DFT results

GeSc2S2Te2 (Imm2), under uniaxial strain of +0.75% in the [010] direction / r2SCAN+rVV10 / E(ε) − E(0) 0.626 meV per atom / uniaxial stress σ (positive in tension) 1.056 GPa
Cd5SSeTe3 (Cm), (001) biaxial strain, ε = +4.5% / HSE06 (remark: doubtful: two programs disagree under PBEsol) / E(ε) − E(0) 17.17 meV per atom
Ta4RhFe3 (P4/mmm), +1.5% shear strain between [100] and [001] / CHGNet 0.3.0 (machine-learned potential) / E(ε) − E(0) 0.267 meV per atom / τ_shear 0.467 GPa
ScMgNO (P4/mmm), uniaxially strained by +2.4% along [001], zero transverse strain / PBEsol / E(ε) − E(0) 5.674 meV per atom / uniaxial stress σ (positive in tension) 7.295 GPa
FeCoPI, sheet, +3% biaxial strain in its plane / r²SCAN (remark: doubtful) / E(ε) − E(0) 19.04 meV per atom / avg. in-plane σ2D (tension > 0) 2.774 N/m
ZnAlPSe (R3m), +0.8% biaxial strain in the (0001) plane / PBEsol / E(ε) − E(0) 1.108 meV per atom / average in-plane stress (tensile positive) 1.248 GPa
NaBrF2 (P6_3/mmc), under uniaxial strain of -1.5% in the [0001] direction / PBEsol / E(ε) − E(0) 0.682 meV per atom / uniaxial stress σ (positive in tension) -0.783 GPa
AlAg4Sc5 (P4/mmm), (100) biaxial strain, ε = +0.75% / PET-OMat-S (machine-learned potential) / E(ε) − E(0) 0.386 meV per atom / average in-plane stress (tensile positive) 0.415 GPa
Hf3N4 (C2/m), -2.25% biaxial strain in (001), no Poisson relaxation / PET-OMat-S (machine-learned potential) / E(ε) − E(0) 20.14 meV per atom / average in-plane stress (tensile positive) -11.42 GPa
Sn2Si3Ge3 (Pm), uniaxially strained by +2% along [001], zero transverse strain / GFN1-xTB (tight binding) / E(ε) − E(0) 3.563 meV per atom / uniaxial stress σ (positive in tension) 2.238 GPa
alpha-As2Te3 (C2/m), -4.5% uniaxial strain along [001] / LDA / E(ε) − E(0) 7.617 meV per atom / uniaxial stress σ (positive in tension) -1.886 GPa
InCuSSe (I2_12_12_1), under uniaxial strain of -2.25% in the [001] direction / LDA / E(ε) − E(0) 1.509 meV per atom / uniaxial stress σ (positive in tension) -0.957 GPa
Bi2WO6 (Aea2), -2.25% uniaxial strain along [010], other dimensions held / PBEsol / E(ε) − E(0) 2.339 meV per atom / uniaxial stress σ (positive in tension) -2.443 GPa
Bi2Te3 (P-3m1), +2% biaxial strain in (0001), no Poisson relaxation / PET-OMAD-S+D3(BJ) (machine-learned potential) / E(ε) − E(0) 5.869 meV per atom / average in-plane stress (tensile positive) 1.337 GPa
AlCuRu (Imma), under uniaxial strain of +0.5% in the [001] direction / PET-OMat-S (machine-learned potential) / E(ε) − E(0) 0.205 meV per atom / uniaxial stress σ (positive in tension) 0.981 GPa
PtTi3 (Pm-3n), +1.5% [001]/[110] shear strain / PET-OMat-S (machine-learned potential) / E(ε) − E(0) 0.584 meV per atom / τ_shear 0.805 GPa